Computed values

When K5LiAs2 in P63/mmc is calculated with r2SCAN+rVV10, the nearest neighbours (Li–As) is 2.41 Å, the nearest neighbours (K–As) is 3.32 Å and the nearest neighbours (K–Li) is 3.32 Å. When LaMg6Ag in R-3m is calculated with r²SCAN, the shear modulus is 20.0 GPa, the Young's modulus is 51.6 GPa, the Poisson ratio is 0.29, the density is 3.37 g/cm³, the hydrostatic bulk modulus is 40.4 GPa and the universal anisotropy index is 1.2. When a configurationally random alloy of AlN0.077As0.923 in F-43m is calculated with r²SCAN, the formation energy is -0.6 eV/atom. When Cs2NaBiCl6 in Fm-3m (on the r2SCAN+rVV10 structure) is calculated with G0W0@r2SCAN, plus r2SCAN's shift by spin-orbit coupling, the calculated least direct gap is 5.52 eV. When an OsO2/GaN(10-10) Schottky junction is calculated with r2SCAN with HSE06 band edges (remark: this method failed its lab check), the electron barrier is 0.91 eV and the hole barrier is 2.24 eV. When Tl2ScPuSe4 in P2/m is calculated with r2SCAN+rVV10, the field gradient Vzz (Sc) is 0.56 ×10²¹ V/m², the field gradient's asymmetry (Sc) is 0.85, the quadrupole coupling size (Sc) is 2.96 MHz and the highest NQR line (Sc) is 0.585 MHz. When CsRbAl2S4 in C2 is calculated with r2SCAN+SOC, the volume is 30 Å³/atom. We ran r2SCAN+rVV10 on LaZrSb2 in R-3m and found that its mean Bader basin volume (La) is 23.8 Å³, its mean Bader basin volume (Zr) is 16.9 Å³ and its mean Bader basin volume (Sb) is 37.8 Å³. We ran a hydrogen-like model (on r2SCAN+rVV10's band mass) on a Br dopant on an As site in InGaAsP in R3m (remark: a hydrogen-like estimate) and found that its defect's donor level by HSE06, below the conduction-band bottom is 0.01 eV and its defect's deepest level by HSE06, from the nearer band edge is 0.03 eV. We ran GGA-PBEsol on Ga3AlP2Sb2 in P3m1 and found that its elastic Debye temperature is 314.5 K. When Na2CrO4 (sodium chromate(VI)) in Cmcm is calculated with HSE, the calculated least direct gap is 4.28 eV and the calculated band gap with spin-orbit coupling is 4.28 eV. When Li2HfTiIr2Sn2 in P-4m2 is calculated with r²SCAN, the calculated band gap is 1.2 eV. We ran r2SCAN+U on PbBiFeTiO6 in Imm2 and found that its electron density of states mass is 1.4 m_e, its effective density of conduction states at 300 K is 4e+19 per cm³, its distance to the next conduction band of its spin is 0.12 eV, its hole mass is 0.81 m_e, its hole density of states mass is 1.5 m_e and its effective density of valence states at 300 K is 4.7e+19 per cm³. We ran r2SCAN+U on Sr4CrTaO8 in Cmmm and found that its vibrational free energy (50 K) is 56 meV/atom, its vibrational free energy (100 K) is 54 meV/atom, its vibrational free energy (200 K) is 42 meV/atom, its vibrational free energy (298 K) is 22 meV/atom, its vibrational free energy (600 K) is -77 meV/atom and its vibrational free energy (1000 K) is -266 meV/atom. We ran r²SCAN on LaAg3P2S8 in C2/c and found that its rms displacement along one axis at 298 K (Ag) is 0.166 Å, its rms displacement along one axis at 298 K (La) is 0.118 Å, its rms displacement along one axis at 298 K (P) is 0.113 Å and its rms displacement along one axis at 298 K (S) is 0.133 Å. We ran r²SCAN on PdPtGe2 in P21/m and found that its states at Fermi level with spin-orbit coupling is 0.26 per eV per atom. We ran r2SCAN+rVV10 on Ag2PdBr8 in C2/m and found that its electron mass (at 24° from [101]) is 0.81 m_e, its electron mass (at 3° from [10−1]) is 3.2 m_e and its electron mass (along b) is 4.1 m_e. We ran HSE on a Sb dopant on a Ta site in amorphous Ta28.57O71.43 (at.%) (site-averaged) (remark: this method failed its lab check; a learned potential made the glass) and found that its transition level above valence band (0/-2) is 3.18 eV and its transition level below conduction band (0/-2) is 1.71 eV. When Sr2Ir4Ge3As in P-4m2 is calculated with r²SCAN, the permittivity at 633 nm (ε1) is -5.4 and the permittivity at 633 nm (ε2) is 16. We ran r2SCAN+rVV10 on Sc7InSn4Se16 in R3m and found that its density is 5.08 g/cm³, its energy above competing phases is 92 meV/atom and its cohesive energy is 4.53 eV/atom. We ran r2SCAN + SOC on holes in AgHgAsS3 in Cc and found that its Seebeck coefficient at 300 K (doping 1e+18 per cm³) is 602 μV/K, its Seebeck coefficient at 300 K (doping 1e+19 per cm³) is 405 μV/K, its Seebeck coefficient at 300 K (doping 1e+20 per cm³) is 222 μV/K and its Seebeck coefficient at 300 K (doping 1e+21 per cm³) is 86 μV/K. When Ca4Sb3 in I-43d is calculated with r2SCAN+rVV10, the mean Bader basin volume (Ca) is 15.3 Å³ and the mean Bader basin volume (Sb) is 49.4 Å³. When YPdZnSi2 in I-4m2 is calculated with HSE (remark: doubtful: it includes the strain energy of another functional's geometry), the formation energy is -0.8 eV/atom. When Ba2NbO4 in I4/mmm is calculated with HSE, the sizes of the largest moments within atomic spheres (Nb) is 0.27 μB. When the (100) facet of Bi3InMo2O12 in C2/c (top layer O, then O and Mo) is calculated with r²SCAN, the outer atoms move out from slab middle (O) is -0.34 Å. We ran r2SCAN+rVV10 on C16H12Cl3NO4 in P1 and found that its mean Bader basin volume (C) is 9.4 Å³, its mean Bader basin volume (H) is 6.1 Å³, its mean Bader basin volume (O) is 16.5 Å³, its mean Bader basin volume (N) is 7.3 Å³ and its mean Bader basin volume (Cl) is 30.7 Å³. When ScCu4Si2 in R-3m is calculated with r²SCAN, the plasma frequency is 5.32 eV, the rms Fermi velocity is 6.27 ×10⁵ m/s, the resistivity times mean free path is 11.2 ×10⁻¹⁶ Ω m², the lowest plasma frequency is 4.41 eV, the highest plasma frequency is 5.72 eV and the resistivity times mean free path along best axis is 9.63 ×10⁻¹⁶ Ω m². When KUOS2 in P21/m is calculated with r2SCAN+rVV10, the field gradient Vzz (K) is 1.55 ×10²¹ V/m², the field gradient's asymmetry (K) is 0.08, the quadrupole coupling size (K) is 2.26 MHz, the highest NQR line (K) is 1.13 MHz, the field gradient Vzz (O) is -0.96 ×10²¹ V/m² and the field gradient's asymmetry (O) is 0.06. We ran r²SCAN on Ca6Au3N in P21/c and found that its states at Fermi level with spin-orbit coupling is 0.37 per eV per atom. We ran SCAN+rVV10 on ZrTiN2O in Fmm2 and found that its energy of mixing from Zr2N2O and Ti2N2O in the I4/mmm structure is 29.93 meV/atom. We ran r²SCAN on MgNi4P2 in P42/mnm (remark: metallic, and in good metals electrons carry most of the heat) and found that its bulk over shear modulus is 2.73, its longitudinal sound speed is 6.42 km/s, its transverse sound speed is 3.18 km/s, its mean sound speed is 3.57 km/s, its Debye temperature is 464 K and its minimum lattice thermal conductivity is 1.4 W/(m K). We ran r²SCAN on Y2Si(PO4)2(P2O7) in P21212 and found that its powder d is 0.17 pm/V, its largest d with pump and harmonic polarised alike is 0.23 pm/V and its Miller ratio is 0.048 pm/V.